Task: estimate the r2SCAN result for a (40-1)-oriented KTi5Se8 surface (C2/m) (terminated by a half-occupied layer of Se, with Ti beneath).
Answer: electron work function 4.40 eV

Task: estimate the r2SCAN result for a (001)-oriented La5Zn2Sn surface (I4/mcm) (Sn-terminated, with 2 La beneath).
Answer: electron work function 4.13 eV

Task: estimate the r2SCAN result for a (111)-oriented CsCl-type RhIn surface (Pm-3m) (terminated by a half-occupied layer of Rh, with In beneath).
Answer: electron work function 4.55 eV

Q: What does PBEsol give for a (110)-oriented VMoRu surface (P4/nmm) (8.5 Å thick layer)?
A: The electron work function is 4.71 eV.

Q: What does PBEsol give for a (100)-oriented TaWN surface (P4/nmm) (9.2 Å thick layer)?
A: The electron work function is 4.04 eV.

Task: estimate the r2SCAN result for a (130)-oriented Zr3CuO surface (Cmcm).
Answer: electron work function 3.65 eV

Q: What does r2SCAN give for a (111)-oriented Ca3Ir2C surface (C2/c) (Ca-terminated, with Ca and Ca beneath)?
A: The electron work function is 2.34 eV.

Q: What does r2SCAN give for the (0001) surface of Co3Al2Ge2 (R-3m) (no spin)?
A: The electron work function is 4.91 eV.

Task: estimate the PBEsol result for a (001)-oriented CaPd2Sb surface (Pnma) (9.1 Å thick layer).
Answer: electron work function 3.94 eV

Q: What does r2SCAN give for the (001) surface of La2Co2Ge2N (C2/m)?
A: The electron work function is 2.62 eV.

Task: estimate the r2SCAN result for a (110)-oriented bcc chromium surface.
Answer: electron work function 4.67 eV
When Cr (Im-3m) is measured, the work function is 4.5 eV (in vacuum).

Q: What does PBEsol give for a (20-21)-oriented scandium polonide surface (P63/mmc)?
A: The electron work function is 3.30 eV.